DFT results

When GdFe<sub>2</sub>Ge<sub>2</sub> (gadolinium iron germanide) [I4/mmm] is calculated with r2SCAN meta-GGA, the bulk modulus is 112 GPa.
When InHfSc<sub>2</sub>C [P4/mmm] is calculated with r2SCAN meta-GGA, the interband ε<sub>2</sub> at 0.5 eV is 0.40, the interband ε<sub>2</sub> at 0.75 eV is 0.04, the interband ε<sub>2</sub> at 1 eV is 0.62, the interband ε<sub>2</sub> at 1.25 eV is 5.8, the interband ε<sub>2</sub> at 1.5 eV is 14 and the interband ε<sub>2</sub> at 2 eV is 17.
When a (010)-oriented surface of Sn<sub>3</sub>NaSe<sub>4</sub> [Cmmm] is calculated with r2SCAN+rVV10, the surface energy per unit area is 0.3 J m-2.
We ran r2SCAN meta-GGA on Al<sub>6</sub>AuY<sub>2</sub>Si<sub>4</sub> [R-3m] and found that its shear modulus is 52.8 GPa, its E-modulus is 133 GPa, its Poisson coefficient is 0.26, its D<sub>calc</sub> is 4.22 g/cm^3, its bulk modulus (K) is 90.3 GPa and its A^U is 0.27.